Simulation summary

self-consistent phonons (a learned potential corrected by PBEsol, on DFT's structure as the potential relaxed it when warm) run on RbSbTe2 [R-3m], temperature: 300 finished: static frequency of the softest superlattice mode at room temperature from SCPH using an interatomic potential corrected to PBEsol = 24 1/cm, static ω_min of the cell-doubling modes (SCPH, 300 K, PBEsol-corrected potential) = 24 1/cm, static frequency ω of the lowest-lying q = 0 optical phonon at room temperature by SCPH on a PBEsol-corrected potential = 54 1/cm, static frequency of the lowest zone-centre optic mode, provided it is polar, at room temperature from SCPH using a potential corrected to PBEsol = 54 1/cm, SCPH anharmonicity score at room temperature for the structure relaxed by a PBEsol-corrected machine-learned interatomic potential = 0.31, average atomic volume at room temperature calculated within SCPH on a PBEsol-corrected potential = 36.97 Å3/atom
self-consistent phonons (a learned potential corrected by PBEsol, on DFT's structure as the potential relaxed it when warm) run on IrAsS [Pmn2_1], temperature: 300 finished: static frequency of the softest superlattice mode at room temperature from SCPH using an interatomic potential corrected to PBEsol = 61 1/cm, static ω_min of the cell-doubling modes (SCPH, 300 K, PBEsol-corrected potential) = 75 1/cm, static frequency ω of the lowest-lying q = 0 optical phonon at room temperature by SCPH on a PBEsol-corrected potential = 113 1/cm, degree of anharmonicity at room temperature from SCPH with a PBEsol-corrected machine-learning potential = 0.13, average atomic volume at room temperature calculated within SCPH on a PBEsol-corrected potential = 16.74 Å3/atom, F_vib(300 K) from SCPH with a PBEsol-corrected MLIP = 10.5 meV atom⁻¹